DFT results

Task: estimate the r²SCAN result for CaY2Ga9 intermetallic in P4/mmm.
Answer: ⟨q_Bader⟩(Ca) 1.24 e, ⟨q_Bader⟩(Y) 1.49 e and ⟨q_Bader⟩(Ga) -0.47 e

Q: What does r2SCAN+rVV10 give for hexagonal WSe2(0001) on a tetragonal Bi2O2Se(112) substrate?
A: The work of separation (WoS) is 0.39 J/m2, the shortest film–substrate distance is 3.36 Å and the dipole potential step across the interface is -0.02 eV.

Task: estimate the r²SCAN result for strontium gallium nitride (Sr6GaN5) in P6_3/mcm (T = 600 K).
Answer: heat-carrier mean free path (median) 10 nm, median vg of heat-carrying phonons 2.7 km/s and median heat-carrier lifetime 4.0 ps

Q: What does r2SCAN+rVV10 shifted to the HSE06 gap give for ZrP2S6 in Fdd2?
A: The optical absorption edge at 1 μm⁻¹ (direct transitions only) is 3.04 eV, the calculated absorption threshold measured from the band-gap energy is 0.04 eV, the optical absorption edge at 10 μm⁻¹ (direct transitions only) is 3.10 eV, the optical absorption coefficient for vertical transitions at a wavelength of 589 nm is 0.00 per μm and the ideal PCE at 0.5 μm absorber thickness (direct transitions only) is 4.1 %.

Task: estimate the HSE result for nickel cobalt fluoride (NiCoF4) in Cmmm.
Answer: calculated E_gap 4.84 eV

Task: estimate the r2SCAN+rVV10 result for Zr38.5O30.8N30.8 glass (remark: a learned potential made the glass).
Answer: average N Born effective charge Z* -3.50 e, average O Born effective charge Z* -2.84 e and average Zr Born effective charge Z* 5.08 e

Q: What does r²SCAN give for zirconium nickel copper phosphide (Zr4NiCuP2) in Pm?
A: The Fermi-level DOS projected onto Zr 4d orbitals (per eV per Zr atom) is 0.96, the Fermi-level DOS projected onto Ni 3d orbitals (per eV per Ni atom) is 0.53, the Fermi-level DOS projected onto Cu 3d orbitals (per eV per Cu atom) is 0.17 and the Fermi-level DOS projected onto P 3p orbitals (per eV per P atom) is 0.077.

Q: What does r2SCAN+rVV10 give for Na3UGe2Se6 in C2/m?
A: The electron effective mass mn* (density of states) is 7.0 m₀, the effective density of states in the conduction band at 300 K is 4.7e+20 cm^-3, the splitting between the lowest CB and the next like-spin CB is 0.01 eV, the hole effective mass is 1.0 m₀, the valence-band density-of-states effective mass is 2.5 m₀ and the 300 K effective density of valence-band states NV is 1e+20 cm^-3.

Q: What does GGA-PBEsol give for Ti2Ag intermetallic in I4/mmm (-1% uniaxial deformation along [100])?
A: The wavenumber of the lowest-lying optical phonon at the Brillouin zone centre (negative if imaginary) is 129.8 cm⁻¹.

Task: estimate the r²SCAN result for Ca2N2F in C2/c (T = 600 K).
Answer: upper cut-off frequency enclosing 50% of the integrated spectral thermal conductivity κ(ω) for 100 nm grains 97 cm⁻¹ and upper cut-off frequency enclosing 90% of the integrated spectral thermal conductivity κ(ω) for 100 nm grains 223 cm⁻¹

Q: What does r²SCAN give for V2AlC MAX phase (T = 300 K)?
A: The third-order force as a percentage of the second-order force for classical thermal displacements is 12, the percentage contribution of four-phonon processes to the scattering of heat-carrying phonons is 14 and the off-diagonal contribution to lattice thermal conductivity in percent is 0.00.

Task: estimate the r²SCAN result for magnesium hafnium oxide (MgHfO3) in Cmcm.
Answer: binding energy per atom relative to free atoms (SOC included) 6.52 eV atom⁻¹

Q: What does r²SCAN give for Ba3PdIn3 intermetallic in C2/m?
A: The Vzz(Pd) is -7.89 ×10²¹ V/m², the quadrupole asymmetry parameter for palladium is 0.21, the absolute value of the nuclear quadrupole coupling constant of palladium is 126 MHz and the position of the highest-frequency peak in the palladium NQR spectrum is 37.5 MHz.

Q: What does r2SCAN+U give for NaFe(TeO3)2 in Pbca?
A: The total magnetic moment per atom is 0.00 Bohr magnetons per atom.

Q: What does r2SCAN+rVV10 with HSE06 band edges give for tetragonal CoF2(100) deposited on rhombohedral CdCl2(0001)?
A: The valence band lineup (CoF2 measured from CdCl2) is 1.13 eV and the conduction band lineup (CoF2 measured from CdCl2) is 1.23 eV.

Q: What does rev-vdW-DF2 give for MoFeIrGe in F-43m (remark: not the ground state)?
A: The formation energy is -0.04 eV atom⁻¹.

Q: What does PET-OMat-S (machine-learned potential) give for double perovskite Ba2MnWO6 in Fm-3m (remark: not the ground state)?
A: The bulk modulus B0 is 120 GPa.

Task: estimate the r²SCAN result for o-Ni4B3.
Answer: calculated E_gap 0.00 eV

Task: estimate the r²SCAN result for Mg3ZnTe4 in P-43m.
Answer: D_calc 4.15 g/cm³, energy relative to competing phases 15 meV/atom and atomisation energy per atom 2.88 eV atom⁻¹

Task: estimate the HSE result for C26H34N2O4 in P-1.
Answer: calculated E_gap 2.95 eV

Q: What does r2SCAN+rVV10 shifted to the HSE06 gap give for calcium arsenide (CaAs4) in P4_12_12?
A: The calculated absorption threshold measured from the band-gap energy is 0.13 eV, the optical absorption edge at 10 μm⁻¹ (direct transitions only) is 2.38 eV, the optical absorption coefficient for vertical transitions at a wavelength of 589 nm is 3.7 per μm and the ideal PCE at 0.5 μm absorber thickness (direct transitions only) is 23.6 %.

Task: estimate the PBEsol+D3(BJ) result for rocksalt CdS (uniaxially strained by +4.5% along [001], zero transverse strain).
Answer: wavenumber of the lowest-lying optical phonon at the Brillouin zone centre (negative if imaginary) 53.82 cm⁻¹

Task: estimate the HSE result for a vacant Bi site (Va_Bi) in BiMg2O2(PO4) in Pnma.
Answer: ε(2-/3-) − Ev 2.54 eV and Ec − ε(2-/3-) 2.54 eV

Task: estimate the rVV10 result for CaMgAsCl in R-3m.
Answer: wavenumber of the lowest-lying optical phonon at the Brillouin zone centre (negative if imaginary) 72.85 cm⁻¹